Ba2CuAl4Si3 (P-4m2); DFT-r2SCAN; occupation n_3p per Si atom 3.2; E_F-referenced center of mass of the occupied Si 3p partial DOS -3.57 eV
Al4LaPd2 (Pnma, No. 62); DFT-r2SCAN; occupation n_5d per La atom 2.2; E_F-referenced center of mass of the occupied La 5d partial DOS -2.02 eV; occupation n_4f per La atom 0.1; E_F-referenced center of mass of the occupied La 4f partial DOS -1.61 eV; occupation n_4d per Pd atom 9.3; E_F-referenced center of mass of the occupied Pd 4d partial DOS -4.03 eV
Cu5Ga3La2 (Ibam, No. 72); DFT-r2SCAN; occupation n_5d per La atom 2.2; E_F-referenced center of mass of the occupied La 5d partial DOS -2.36 eV; occupation n_4f per La atom 0.2; E_F-referenced center of mass of the occupied La 4f partial DOS -1.80 eV; occupation n_3d per Cu atom 9.7; E_F-referenced center of mass of the occupied Cu 3d partial DOS -3.15 eV
Au2Cu9Zn (P4/mmm, No. 123); DFT-r2SCAN; occupation n_3d per Cu atom 9.8; E_F-referenced center of mass of the occupied Cu 3d partial DOS -2.90 eV; occupation n_5d per Au atom 9.7; E_F-referenced center of mass of the occupied Au 5d partial DOS -5.25 eV; occupation n_3d per Zn atom 10; E_F-referenced center of mass of the occupied Zn 3d partial DOS -7.70 eV
Y2Ni3PdGa4 (P-4m2); DFT-r2SCAN; occupation n_4d per Y atom 2.0; E_F-referenced center of mass of the occupied Y 4d partial DOS -2.52 eV; occupation n_3d per Ni atom 8.9; E_F-referenced center of mass of the occupied Ni 3d partial DOS -1.87 eV; occupation n_4d per Pd atom 9.2; E_F-referenced center of mass of the occupied Pd 4d partial DOS -3.71 eV
Ag7In2Sr3 (R-3m, No. 166); DFT-r2SCAN; occupation n_4d per Ag atom 9.9; E_F-referenced center of mass of the occupied Ag 4d partial DOS -4.98 eV; occupation n_5s per In atom 1.5; E_F-referenced center of mass of the occupied In 5s partial DOS -5.58 eV; occupation n_5p per In atom 2.6; E_F-referenced center of mass of the occupied In 5p partial DOS -2.82 eV
hexahydroborite (Ca[B(OH)4]2·2H2O); r²SCAN+rVV10; occupation n_1s per H atom 0.4; occupied H 1s band center relative to the valence band maximum -6.00 eV; occupation n_2p per B atom 1.1; occupied B 2p band center relative to the valence band maximum -5.08 eV; occupation n_2p per O atom 5.0; occupied O 2p band center relative to the valence band maximum -2.75 eV
AuCdKS2 (P2/c, No. 13); r²SCAN+rVV10; occupation n_3p per K atom 6.0; occupied K 3p band center relative to the valence band maximum -13.45 eV; occupation n_4d per Cd atom 10; occupied Cd 4d band center relative to the valence band maximum -8.07 eV; occupation n_5d per Au atom 9.5; occupied Au 5d band center relative to the valence band maximum -3.43 eV
AsCuF7 (Imma, No. 74); DFT-r2SCAN; occupation n_2p per F atom 5.6; occupied F 2p band center relative to the valence band maximum -3.94 eV
AuNiZn6 (P4/mmm, No. 123); DFT-r2SCAN; occupation n_3d per Ni atom 9.1; E_F-referenced center of mass of the occupied Ni 3d partial DOS -1.81 eV; occupation n_5d per Au atom 9.8; E_F-referenced center of mass of the occupied Au 5d partial DOS -5.55 eV; occupation n_3d per Zn atom 10; E_F-referenced center of mass of the occupied Zn 3d partial DOS -7.92 eV
B4Ir3Sc (P63/m, No. 176); DFT-r2SCAN; occupation n_3d per Sc atom 1.9; E_F-referenced center of mass of the occupied Sc 3d partial DOS -3.73 eV; occupation n_5d per Ir atom 7.8; E_F-referenced center of mass of the occupied Ir 5d partial DOS -4.19 eV; occupation n_2p per B atom 2.5; E_F-referenced center of mass of the occupied B 2p partial DOS -5.43 eV
Y6Sb2Te3S (C2/m); r²SCAN+rVV10; occupation n_5s per Te atom 1.6; E_F-referenced center of mass of the occupied Te 5s partial DOS -12.63 eV; occupation n_5p per Te atom 4.6; E_F-referenced center of mass of the occupied Te 5p partial DOS -4.27 eV; occupation n_3p per S atom 4.6; E_F-referenced center of mass of the occupied S 3p partial DOS -5.61 eV
CoPdZnZr2 (P21/m, No. 11); DFT-r2SCAN; occupation n_4d per Zr atom 3.1; E_F-referenced center of mass of the occupied Zr 4d partial DOS -2.25 eV; occupation n_3d per Co atom 7.9; E_F-referenced center of mass of the occupied Co 3d partial DOS -1.84 eV; occupation n_4d per Pd atom 9.3; E_F-referenced center of mass of the occupied Pd 4d partial DOS -3.89 eV
Ir2Te2Y7 (Imm2, No. 44); DFT-r2SCAN; occupation n_4d per Y atom 2.0; E_F-referenced center of mass of the occupied Y 4d partial DOS -2.00 eV; occupation n_5d per Ir atom 8.1; E_F-referenced center of mass of the occupied Ir 5d partial DOS -2.63 eV; occupation n_5s per Te atom 1.6; E_F-referenced center of mass of the occupied Te 5s partial DOS -12.29 eV
Ba2CrTaO6 (Fm-3m); r²SCAN+U; occupation n_5p per Ba atom 5.9; occupied Ba 5p band center relative to the valence band maximum -10.75 eV; occupation n_3d per Cr atom 4.1; occupied Cr 3d band center relative to the valence band maximum -2.29 eV; occupation n_5d per Ta atom 2.5; occupied Ta 5d band center relative to the valence band maximum -4.07 eV
Ca7Sn6 (Pnma); DFT-r2SCAN; occupation n_5s per Sn atom 1.6; E_F-referenced center of mass of the occupied Sn 5s partial DOS -6.90 eV; occupation n_5p per Sn atom 3.7; E_F-referenced center of mass of the occupied Sn 5p partial DOS -1.55 eV